Mg2TlCs3Br8 (space group P-3m1) / r²SCAN+rVV10 / unit cell volume (Z = 1): 549.1 Å³ / volume per atom: 39.22 Å³
DyCsO2 (space group P63/mmc) / HSE / unit cell volume (Z = 2): 147.0 Å³
PtPdFe (space group Cmmm) / r²SCAN / unit cell volume: 171.5 Å³ / number of formula units Z: 4
Ni3NaO6 (space group Cm) / r²SCAN+U / unit cell volume: 230.2 Å³ / number of atoms in the cell: 20
Ti2HfS6 (space group P-31m) / vdW-DF-C09 / unit cell volume (9 atoms): 174.8 Å³
Cr3Si-type V3As / SevenNet-0 (machine-learned potential) / unit cell volume: 107.4 Å³ / number of formula units Z: 2
GeC (space group R3m) / GGA-PBEsol / unit cell volume (hexagonal axes): 641.5 Å³ / number of formula units Z: 27
InEr3N (space group Pm-3m) / HSE / unit cell volume: 107.4 Å³ / number of atoms in the cell: 5 / volume per atom: 21.48 Å³
InS (space group Fm-3m) / GGA-PBE / unit cell volume (8 atoms): 184.1 Å³
MoTiN (space group P3m1) / RPBE / unit cell volume (Z = 1): 37.56 Å³
MoZrN2 (space group P-6m2) / PET-MAD-S 1.6 (machine-learned potential) / unit cell volume: 44.44 Å³ / number of formula units Z: 1
Ag4ZnTeO6 (space group P3112) / HSE / unit cell volume: 514.1 Å³ / number of formula units Z: 3
Pd3Ca2GeSi4 (space group P-4m2) / r²SCAN / unit cell volume (Z = 1): 176.3 Å³
TiCuLa3Se7 (space group P63) / PET-OMat-S (machine-learned potential) / unit cell volume: 626.7 Å³ / number of formula units Z: 2 / volume per atom: 26.11 Å³
Ti2PtTe4 (space group Cm) / r²SCAN+rVV10 / unit cell volume (Z = 2): 353.9 Å³ / volume per atom: 25.28 Å³
Ni6CoIrSi8 (space group Pm) / MACE-MPA-0 (machine-learned potential) / unit cell volume (16 atoms): 197.4 Å³
TmLiS2 (space group R-3m) / HSE / unit cell volume (hexagonal axes, Z = 3): 235.2 Å³
Al4CO4 (space group Cmc21) / HSE / unit cell volume: 446.0 Å³ / number of formula units Z: 4 / volume per atom: 12.39 Å³
Cd3ZnTe4 (space group P-4m2) / PET-OMAD-S (machine-learned potential) / unit cell volume: 261.0 Å³ / number of formula units Z: 1
Zr8Ti (space group P-62m) / r²SCAN / unit cell volume (Z = 1): 202.8 Å³ / volume per atom: 22.53 Å³
CuMn2C (space group R-3m) / GGA-PBEsol / unit cell volume (hexagonal axes, Z = 3): 125.5 Å³
Zn2Au2Sr (space group I4/mmm) / MACE-MPA-0 (machine-learned potential) / unit cell volume: 220.7 Å³ / number of atoms in the cell: 10
Hg2AgAsI2 (space group I-42d) / r²SCAN+D4 / unit cell volume (Z = 4): 790.8 Å³
Li2CuAs (space group P63/mmc) / r²SCAN / unit cell volume: 118.4 Å³ / number of formula units Z: 2